DFT results

Lu2CI2 in P-3m1
functional: r2SCAN shifted to the HSE06 gap + spin-orbit coupling
calculated absorption onset energy minus bandgap: 0.95 eV
lowest photon energy with direct absorption coefficient α_dir ≥ 10 μm⁻¹: 1.77 eV
α_dir(589 nm): 19 per μm
photovoltaic efficiency limit of a 0.5 μm film from direct optical transitions: 9.4 %

BaPdS2 in No. 63
functional: r2SCAN+rVV10 shifted to the HSE06 gap
calculated absorption onset energy minus bandgap: 0.68 eV
lowest photon energy with direct absorption coefficient α_dir ≥ 10 μm⁻¹: 2.64 eV
α_dir(589 nm): 2.0 per μm
photovoltaic efficiency limit of a 0.5 μm film from direct optical transitions: 17.7 %

Cs2PaSeI5 in I4mm
functional: r2SCAN+rVV10 shifted to the HSE06 gap
calculated absorption onset energy minus bandgap: 0.23 eV
lowest photon energy with direct absorption coefficient α_dir ≥ 10 μm⁻¹: 3.20 eV
α_dir(589 nm): 0.00 per μm
photovoltaic efficiency limit of a 0.5 μm film from direct optical transitions: 6.1 %

Ca2Sb2S5 in No. 14
functional: r2SCAN+rVV10 shifted to the HSE06 gap
calculated absorption onset energy minus bandgap: 0.00 eV
lowest photon energy with direct absorption coefficient α_dir ≥ 10 μm⁻¹: 2.63 eV
α_dir(589 nm): 0.00 per μm
photovoltaic efficiency limit of a 0.5 μm film from direct optical transitions: 19.5 %

BaTaN2 in Cmce
functional: r2SCAN shifted to the HSE06 gap
calculated absorption onset energy minus bandgap: 0.17 eV
lowest photon energy with direct absorption coefficient α_dir ≥ 10 μm⁻¹: 0.75 eV
photovoltaic efficiency limit of a 0.5 μm film from direct optical transitions: 9.3 %

TmAgP2Se6 in No. 163
functional: r2SCAN+rVV10 shifted to the HSE06 gap
remark: 4f levels left out
calculated absorption onset energy minus bandgap: 0.16 eV
lowest photon energy with direct absorption coefficient α_dir ≥ 10 μm⁻¹: 2.97 eV
α_dir(589 nm): 0.00 per μm
photovoltaic efficiency limit of a 0.5 μm film from direct optical transitions: 9.2 %

Ca2MnGaS5 in No. 36
functional: r2SCAN shifted to the HSE06 gap
calculated absorption onset energy minus bandgap: 0.73 eV
lowest photon energy with direct absorption coefficient α_dir ≥ 10 μm⁻¹: 1.71 eV
α_dir(589 nm): 17 per μm
photovoltaic efficiency limit of a 0.5 μm film from direct optical transitions: 15.6 %

C32H16Cl2GeN8 in P-1
functional: r2SCAN+rVV10 shifted to the HSE06 gap
calculated absorption onset energy minus bandgap: 0.03 eV
lowest photon energy with direct absorption coefficient α_dir ≥ 10 μm⁻¹: 1.38 eV
α_dir(589 nm): 0.00 per μm

Pb6Sb2O13 in No. 44
functional: r2SCAN shifted to the HSE06 gap
calculated absorption onset energy minus bandgap: 0.55 eV
lowest photon energy with direct absorption coefficient α_dir ≥ 10 μm⁻¹: 3.68 eV
α_dir(589 nm): 0.00 per μm
photovoltaic efficiency limit of a 0.5 μm film from direct optical transitions: 6.3 %

AsHSe2 in No. 2
functional: r2SCAN+rVV10 shifted to the HSE06 gap
calculated absorption onset energy minus bandgap: 0.13 eV
lowest photon energy with direct absorption coefficient α_dir ≥ 10 μm⁻¹: 0.84 eV
α_dir(589 nm): 27 per μm
photovoltaic efficiency limit of a 0.5 μm film from direct optical transitions: 7.8 %

Sr2Sb3 in No. 14
functional: r2SCAN+rVV10 shifted to the HSE06 gap
calculated absorption onset energy minus bandgap: 0.31 eV
lowest photon energy with direct absorption coefficient α_dir ≥ 10 μm⁻¹: 0.88 eV
α_dir(589 nm): 49 per μm
photovoltaic efficiency limit of a 0.5 μm film from direct optical transitions: 10.7 %

Ag3ZnF8 in No. 8
functional: r2SCAN shifted to the HSE06 gap
calculated absorption onset energy minus bandgap: 0.01 eV
lowest photon energy with direct absorption coefficient α_dir ≥ 10 μm⁻¹: 2.28 eV
α_dir(589 nm): 0.00 per μm
photovoltaic efficiency limit of a 0.5 μm film from direct optical transitions: 17.3 %

AgHg(CO3)2 in C2/c
functional: r2SCAN shifted to the HSE06 gap
calculated absorption onset energy minus bandgap: 0.03 eV
lowest photon energy with direct absorption coefficient α_dir ≥ 10 μm⁻¹: 1.46 eV
α_dir(589 nm): 31 per μm
photovoltaic efficiency limit of a 0.5 μm film from direct optical transitions: 32.6 %

Rb3(SeO4)2 in No. 5
functional: r2SCAN shifted to the HSE06 gap
calculated absorption onset energy minus bandgap: 0.02 eV
lowest photon energy with direct absorption coefficient α_dir ≥ 10 μm⁻¹: 2.13 eV
α_dir(589 nm): 0.00 per μm
photovoltaic efficiency limit of a 0.5 μm film from direct optical transitions: 17.4 %

FrCuS3 in No. 15
functional: r2SCAN+rVV10 shifted to the HSE06 gap
calculated absorption onset energy minus bandgap: 0.28 eV
lowest photon energy with direct absorption coefficient α_dir ≥ 10 μm⁻¹: 2.73 eV
α_dir(589 nm): 0.00 per μm
photovoltaic efficiency limit of a 0.5 μm film from direct optical transitions: 15.8 %

BiIrF8 in No. 11
functional: r2SCAN+rVV10 shifted to the HSE06 gap
calculated absorption onset energy minus bandgap: 0.45 eV
lowest photon energy with direct absorption coefficient α_dir ≥ 10 μm⁻¹: 4.51 eV
α_dir(589 nm): 0.12 per μm
photovoltaic efficiency limit of a 0.5 μm film from direct optical transitions: 7.2 %

PbAmI4 in No. 12
functional: r2SCAN+rVV10 shifted to the HSE06 gap
calculated absorption onset energy minus bandgap: 0.36 eV
lowest photon energy with direct absorption coefficient α_dir ≥ 10 μm⁻¹: 3.04 eV
α_dir(589 nm): 0.45 per μm
photovoltaic efficiency limit of a 0.5 μm film from direct optical transitions: 16.9 %

antiperovskite Ca3PN in No. 62
functional: r2SCAN shifted to the HSE06 gap
calculated absorption onset energy minus bandgap: 0.13 eV
lowest photon energy with direct absorption coefficient α_dir ≥ 10 μm⁻¹: 3.21 eV
α_dir(589 nm): 0.13 per μm
photovoltaic efficiency limit of a 0.5 μm film from direct optical transitions: 16.7 %

MgCm2VO6 in No. 12
functional: r2SCAN+U shifted to the HSE06 gap
calculated absorption onset energy minus bandgap: 0.43 eV
lowest photon energy with direct absorption coefficient α_dir ≥ 10 μm⁻¹: 4.20 eV
α_dir(589 nm): 0.00 per μm
photovoltaic efficiency limit of a 0.5 μm film from direct optical transitions: 2.7 %

Na2Pb2O3 in No. 12
functional: r2SCAN+rVV10 shifted to the HSE06 gap
calculated absorption onset energy minus bandgap: 0.43 eV
lowest photon energy with direct absorption coefficient α_dir ≥ 10 μm⁻¹: 3.09 eV
α_dir(589 nm): 0.00 per μm
photovoltaic efficiency limit of a 0.5 μm film from direct optical transitions: 6.7 %

Sr6Bi3As in No. 14
functional: r2SCAN+rVV10 shifted to the HSE06 gap
calculated absorption onset energy minus bandgap: 0.20 eV
lowest photon energy with direct absorption coefficient α_dir ≥ 10 μm⁻¹: 1.80 eV
α_dir(589 nm): 22 per μm
photovoltaic efficiency limit of a 0.5 μm film from direct optical transitions: 23.2 %

RbYMgTe3 in Cmcm
functional: r2SCAN+rVV10 shifted to the HSE06 gap
calculated absorption onset energy minus bandgap: 0.16 eV
lowest photon energy with direct absorption coefficient α_dir ≥ 10 μm⁻¹: 3.03 eV
α_dir(589 nm): 0.00 per μm
photovoltaic efficiency limit of a 0.5 μm film from direct optical transitions: 10.8 %

double perovskite Sr2EuRuO6
functional: r2SCAN shifted to the HSE06 gap
calculated absorption onset energy minus bandgap: 0.10 eV
lowest photon energy with direct absorption coefficient α_dir ≥ 10 μm⁻¹: 2.62 eV
α_dir(589 nm): 0.00 per μm
photovoltaic efficiency limit of a 0.5 μm film from direct optical transitions: 11.6 %

Ra3TiS5 in No. 140
functional: r2SCAN+rVV10 shifted to the HSE06 gap
calculated absorption onset energy minus bandgap: 0.34 eV
lowest photon energy with direct absorption coefficient α_dir ≥ 10 μm⁻¹: 2.98 eV
α_dir(589 nm): 0.00 per μm
photovoltaic efficiency limit of a 0.5 μm film from direct optical transitions: 8.2 %